r2SCAN predicts that RbH₂PO₄·H₂O (P2₁/c) has an E_hull of 5 meV/atom, a cohesion energy of 4.22 eV atom⁻¹ and a D_calc of 2.62 g/cm3.
r²SCAN+rVV10 gives C15H16N2O2 (P-1) an average atomic basin volume of carbon from Bader analysis of 10.3 Å3, an average atomic basin volume of hydrogen from Bader analysis of 5.8 Å3, an average atomic basin volume of oxygen from Bader analysis of 17.2 Å3 and an average atomic basin volume of nitrogen from Bader analysis of 15.5 Å3.
HSE06 gives Ag₂FePd₈ (C2/m) a calculated energy band gap of 0.0 eV.
r2SCAN predicts that Nb14WFe (P4/mmm) has a magnetization M of 0.1 Bohr magnetons per atom.
r2SCAN gives HfS₈Sc₆ (Fm-3m) an Im ε_inter at ħω = 3 eV of 0.92 and an Im ε_inter at ħω = 5 eV of 5.5.
HSE12s gives SrZn2Bi2 (P-3m1) a Debye temperature from elastic constants of 160.9 K.
MGGAC predicts that L12 PtNi3 (Pm-3m) (-1% biaxial strain in the (110) plane) has an electronic DOS in a window of about ±0.2 eV centered on the Fermi energy of 1.127 states/eV per atom, an average v_F of 2.959 10⁵ m/s, a near-E_F spin polarization of -73.33 % and a maximum site-projected spin moment of 0.872 Bohr magnetons.
revPBE+D3 predicts that L12 Rh₃Zr has an elastic modulus C33 of 360 GPa, an elastic modulus C44 of 170 GPa and an elastic modulus C66 of 170 GPa.
r²SCAN+rVV10 predicts that C14H22N2NiO4S4 (P-1) has a calculated energy band gap of 1.3 eV.
r²SCAN+rVV10 gives Cu₂HgSe₃SnTe (Cm) a DOS at the Fermi level (SOC included) of 0.008 per eV per atom.
HSE06 gives F₈Tl₃U (I4/mmm) a calculated energy band gap of 2.9 eV.
HSE06 gives RbRuCl6 (R-3m) a calculated minimum vertical gap between the valence and conduction bands of 1.62 eV.